Task: estimate the r²SCAN+rVV10 result for SnCs2H2F4 [C2/m].
Answer: calculated E_g^dir 5.98 eV

Q: What does r²SCAN give for Ga9La4Ge [Amm2]?
A: The calculated band gap is 0.00 eV.